Calculated properties

## CdPSe₂S (space group C2/m), nanosheet, N = 2 layers
r²SCAN+D3(BJ)-ATM results
conduction band minimum below the vacuum level: 4.09 eV